{"compound": "ZnHgSeTe", "space_group": "R3m", "method": "PBEsol", "frequency of the lowest Γ-point optical mode (negative values denote imaginary frequencies) [cm^-1]": 26.54, "isotropically averaged linear thermal expansion coefficient (TEC) at 300 K [10⁻⁶/K]": 6.014, "average Grüneisen parameter at 300 K": 0.611, "C_p at 300 K [J/(mol K)]": 97.24, "entropy S at T = 298.15 K [J/(mol K)]": 184.12}
{"compound": "zircon-type LuVO4", "space_group": "I41/amd", "method": "PBEsol", "frequency of the lowest Γ-point optical mode (negative values denote imaginary frequencies) [cm^-1]": 89.90, "isotropically averaged linear thermal expansion coefficient (TEC) at 300 K [10⁻⁶/K]": 3.865, "average Grüneisen parameter at 300 K": 0.694, "C_p at 300 K [J/(mol K)]": 112.20, "entropy S at T = 298.15 K [J/(mol K)]": 122.40, "measured": "linear thermal expansion coefficient = 6.34 10⁻⁶/K (zircon, 298 to 1273 K, average over axes, high-temperature XRD)"}